First-principles data

Q: What does r²SCAN give for MgHfIr2 in P4/mmm?
A: The bare conduction-electron plasma energy Ep is 2.84 eV, the minimum unscreened plasma energy over polarizations is 2.34 eV, the ħω of the lowest plasmon is 16.68 eV, the −ε1/ε2 at 633 nm is 0.03, the solar absorptivity of the opaque material is 42 % and the light transmittance τv of a 10 nm layer is 21 %.

Task: estimate the DD-RSH-CAM with spin-orbit coupling result for LaY3S6 in R-3.
Answer: computed lowest direct band-to-band transition energy minus band gap in DD-RSH-CAM 0.00 eV

Task: estimate the AMSET (on r2SCAN's bands) result for CuGaTeS in Cc.
Answer: electron mobility (μe) of the cell's absorber 977.0 cm²/Vs and hole mobility in the cell 177.6 cm²/Vs

Task: estimate the r2SCAN+rVV10 result for TaS3 in C2/m.
Answer: exfoliation energy (E_exf) 20.1 meV/Å^2, E_exfol/atom 42 meV/atom, monolayer DOS at EF 0.10 per eV per atom, work function W of the 2D sheet 4.71 eV and monolayer thickness excluding van der Waals radii 7.41 Å